DFT results

tetragonal NiPdSn4 (P4/mmm); DFT-HSE06; lowest zone-center optical phonon frequency (negative if imaginary): 72.67 cm⁻¹
monoclinic CsIr3O6Rb2 (Cm); DFT-r2SCAN; lowest zone-center optical phonon frequency (negative if imaginary): 74.94 cm⁻¹
orthorhombic GaSe2Y3 (Immm); DFT-PBEsol; lowest zone-center optical phonon frequency (negative if imaginary): 87.96 cm⁻¹
trigonal PtS2Se2Sn (P-3m1), (0001) plane strained biaxially by -1%; r2SCAN+D3(BJ); lowest zone-center optical phonon frequency (negative if imaginary): 24.49 cm⁻¹